Simulation summary

barium manganese antimonide (BaMn2Sb2) (I4/mmm) was studied in r2SCAN+rVV10, where its vib. entropy (50 K) equals 35.5 J/(mol K), its vib. entropy (100 K) equals 89.0 J/(mol K), its vib. entropy (200 K) equals 163.5 J/(mol K), its vib. entropy (298 K) equals 211.0 J/(mol K), its vib. entropy (600 K) equals 296.5 J/(mol K) and its vib. entropy (1000 K) equals 360.0 J/(mol K).
the Pd-Au-In compound Pd12Au6In (R-3) was studied in r2SCAN, where its energy above the convex hull equals 4 meV/atom, its cohesive energy (E_coh) equals 3.98 eV atom⁻¹, its N(E_F) equals 0.76 per eV per atom, its γ_bare equals 34.0 mJ/(mol K²), its ρ_calc equals 14.13 g/cm³ and its ΔE_f with SOC equals -0.186 eV atom⁻¹.
Within PBEsol+DMFT at 600 K with a fixed double counting, tantalum iron silicide (TaFeSi) (Pnma) is found to have a magnetic-ion share of the DMFT DOS at the gap edge where that share is smaller (0 if gapless or if a wide band sets the gap) of 0.00 % and an electronic heat capacity coefficient by DMFT of 21.3 mJ/(mol K²).
Cu2SbBr6 (C2/m) was studied in r2SCAN+U+rVV10, where its energy above the convex hull equals 57 meV/atom, its N(E_F) equals 0.38 per eV per atom, its γ_bare equals 8.01 mJ/(mol K²), its ρ_calc equals 4.63 g/cm³ and its ΔE_f with SOC equals -0.498 eV atom⁻¹.
Al0.54Mg0.24Si0.17B0.05O1.47 glass was studied in r2SCAN+rVV10 (remark: a learned potential made the glass), where its phonon contribution to the entropy at 300 K equals 1.66 k_B per atom and its zero-point energy (ZPE) equals 92.5 meV/atom.
Within a learned potential, harmonic, on a structure that the potential relaxed and DFT didn't, calcium cadmium arsenide (Ca2CdAs2) (Cmc2_1) (element: Cd) is found to have an edge ratio ν_high/ν_low of the lowest-lying vibrational band gap predicted by an ML potential (1 for a gapless spectrum) of 1, a zero-point energy from a machine-learned potential of 27.2 meV/atom, a vibrational entropy at 298 K by a learned potential of 183.0 J/(mol K), a centroid of the Cd partial VDOS from a machine-learned force field (MLFF) of 108 cm^-1 and a √⟨u²⟩ per Cartesian direction for Cd at T = 298 K (machine-learned force field) of 0.103 Å.
V3Se2 (I4/mmm) was studied in PBEsol+DMFT, where its electronic specific heat coefficient C_el/T equals 9.190 mJ/(mol K²).
Within PBEsol+DMFT, manganese aluminum (MnAl) (P4/mmm) (at 10 GPa) is found to have an electronic specific heat coefficient C_el/T of 38.32 mJ/(mol K²).
Within r2SCAN, dysprosium iron silicide (Dy2Fe3Si5) (P4/mnc) is found to have an energy above the convex hull of 1 meV/atom, a N(E_F) of 0.28 per eV per atom, a γ_bare of 6.6 mJ/(mol K²), a ρ_calc of 7.24 g/cm³ and a total magnetization excluding 4f moments of 0.00 μB per formula unit.
Within r2SCAN+rVV10, AuPS4 (P-1) is found to have a vib. entropy (50 K) of 32.4 J/(mol K), a vib. entropy (100 K) of 70.8 J/(mol K), a vib. entropy (200 K) of 133.2 J/(mol K), a vib. entropy (298 K) of 180.6 J/(mol K), a vib. entropy (600 K) of 276.0 J/(mol K) and a vib. entropy (1000 K) of 350.4 J/(mol K).
Within PBEsol+DMFT, titanium indium oxide (Ti6In2O) (P-3m1) (started as P-3m1) is found to have an electronic specific heat coefficient C_el/T of 31.887 mJ/(mol K²).
calcium gold germanide (CaAu4Ge) (Pmma) was studied in r2SCAN, where its energy above the convex hull equals 79 meV/atom, its cohesive energy (E_coh) equals 3.64 eV atom⁻¹, its N(E_F) equals 0.34 per eV per atom, its γ_bare equals 4.86 mJ/(mol K²), its ρ_calc equals 12.45 g/cm³ and its ΔE_f with SOC equals -0.360 eV atom⁻¹.
the W-Ga compound W2Ga5 (P4/mbm) was studied in r2SCAN, where its energy above the convex hull equals 125 meV/atom, its cohesive energy (E_coh) equals 4.26 eV atom⁻¹, its N(E_F) equals 0.40 per eV per atom, its γ_bare equals 6.65 mJ/(mol K²), its ρ_calc equals 10.68 g/cm³ and its ΔE_f with SOC equals 0.055 eV atom⁻¹.
Within r2SCAN, calcium magnesium zinc fluoride (CaMgZnF6) (P-31c) is found to have a vib. entropy (50 K) of 12.6 J/(mol K), a vib. entropy (100 K) of 50.4 J/(mol K), a vib. entropy (200 K) of 136.8 J/(mol K), a vib. entropy (298 K) of 207.0 J/(mol K), a vib. entropy (600 K) of 350.1 J/(mol K) and a vib. entropy (1000 K) of 461.7 J/(mol K).
Within r2SCAN, Sr3Ge5 (P-62m) is found to have an energy above the convex hull of 18 meV/atom, a cohesive energy (E_coh) of 3.69 eV atom⁻¹, a N(E_F) of 0.36 per eV per atom, a γ_bare of 6.72 mJ/(mol K²) and a ρ_calc of 4.84 g/cm³.
Within r2SCAN+U, thallium cobalt osmium oxide (TlCoOsO6) (P312) is found to have an energy above the convex hull of 93 meV/atom, a N(E_F) of 0.39 per eV per atom, a γ_bare of 8.28 mJ/(mol K²), a ρ_calc of 8.66 g/cm³ and a ΔE_f with SOC of -1.060 eV atom⁻¹.